Calculated properties

| Compound | Space group | Theory | Remark | Result |
|---|---|---|---|---|
| rhombohedral AuBr$_{2}$Li | R$\bar{3}$m, no. 166 | PBEsol+D3 | doubtful: it relaxed to a cell whose proportions differ from the given one's by over 8% | unit cell volume (hexagonal axes, 12 atoms) 274.9 Å³; volume per atom 22.91 Å³ |
| orthorhombic Al$_{9}$Nb$_{2}$Ti | Fmmm, no. 69 | r²SCAN | - | unit cell volume 755.4 Å³; number of atoms in the cell 48 |